LaGaAl2O6 [P-1] by SCAN (remark: doubtful: it includes the strain energy of another functional's geometry) → formation energy per atom -3.15 eV/atom
Ta3VFe2 [P4/mmm] by DFT-r2SCAN → calculated Eg (with SOC) 0.00 eV
ZrTi2O [Cmmm] by DFT-r2SCAN → single-crystal elastic constant C44 74.2 GPa, single-crystal elastic constant C55 105 GPa, single-crystal elastic constant C66 87.1 GPa
Im-3m Na(110) on Fm-3m Co2MnGa(110) by r2SCAN+rVV10 → work per unit area to separate the interface into two free surfaces 1.41 J m⁻², shortest interatomic distance across the interface 2.76 angstrom, contact potential difference (CPD) -1.77 eV